First-principles data

Compound  Symmetry  Functional  Result
tetragonal LaY₄  I4/m  PET-OMAD-S (machine-learned potential)  unit cell volume 316.8 Å³; number of atoms in the cell 10
B2 cobalt aluminide  Pm3̄m  DFT (r2SCAN)  unit cell volume (2 atoms) 22.45 Å³
rhombohedral Ca₂Ni₃As  R3̄m  r2SCAN+rVV10  unit cell volume (hexagonal axes, 18 atoms) 280.9 Å³
monoclinic Mo₂Cr₃C₂  C2/m  DFT (r2SCAN)  unit cell volume (14 atoms) 146.1 Å³
PbGe3  P-6m2  DFT-PBE  unit cell volume 226.9 Å³; number of atoms in the cell 8
Hf2Ni9As  P4/mmm  DFT (r2SCAN)  unit cell volume (Z = 1) 145.4 Å³
tetragonal DyNi₂Si₂  I4/mmm  PET-OMat-S (machine-learned potential)  unit cell volume 149.1 Å³; number of atoms in the cell 10; volume per atom 14.91 Å³
MoCr4In  F-43m  PET-OMat-S (machine-learned potential)  unit cell volume 327.8 Å³; number of formula units Z 4; volume per atom 13.66 Å³
cubic potassium metaantimonate (KSbO₃)  Fd3̄m  DFT (r2SCAN)  unit cell volume 1154 Å³; number of atoms in the cell 80
trigonal CsMnPuI₆  P312  r2SCAN+U+rVV10  unit cell volume 438.2 Å³; number of atoms in the cell 9
WAl4  Cm  DFT (r2SCAN)  unit cell volume 474.0 Å³; number of formula units Z 6; volume per atom 15.80 Å³
monoclinic NbW₂S₄Te₂  Cm  r2SCAN+D3(BJ)  unit cell volume (18 atoms) 374.7 Å³
trigonal Ba₂Cd₂O₂SeTe  P3m1  DFT-PBEsol  unit cell volume 207.5 Å³; number of formula units Z 1
tetragonal Ni₂Cu₂InSn  I4mm  DFT (LDA)  unit cell volume (12 atoms) 168.5 Å³
φ-AgIn₂  I4/mcm  DFT-PBEsol  unit cell volume (Z = 4) 259.0 Å³
orthorhombic La₃Rh₄Ge₄  Immm  DFT (r2SCAN)  unit cell volume 451.7 Å³; number of atoms in the cell 22